DFT results

At the r²SCAN level, Ca2Sc4As3O2 in I4/mmm shows an energy above hull of 21 meV/atom, a cohesive energy of 5.22 eV/atom, a states at Fermi level of 0.39 per eV per atom, an unenhanced Sommerfeld coefficient of 10.0 mJ/(mol K²) and a density of 4.15 g/cm³.
According to r²SCAN, Hf2ZrZn3 in P4/mmm has an energy above hull of 22 meV/atom, a cohesive energy of 4.07 eV/atom, a states at Fermi level of 0.19 per eV per atom, an unenhanced Sommerfeld coefficient of 2.64 mJ/(mol K²), a density of 9.98 g/cm³ and a formation energy with spin-orbit coupling of -0.267 eV/atom.
According to r²SCAN, CoPd2Se4 in C2/m has an energy above hull of 95 meV/atom, a cohesive energy of 3.56 eV/atom, a states at Fermi level of 0.43 per eV per atom, an unenhanced Sommerfeld coefficient of 7.07 mJ/(mol K²) and a density of 7.61 g/cm³.
According to r²SCAN, Y6Pt2Sn in Immm, no. 71 has an energy above hull of 64 meV/atom, a cohesive energy of 5.23 eV/atom, a states at Fermi level of 0.70 per eV per atom, an unenhanced Sommerfeld coefficient of 14.85 mJ/(mol K²), a density of 7.12 g/cm³ and a formation energy with spin-orbit coupling of -0.856 eV/atom.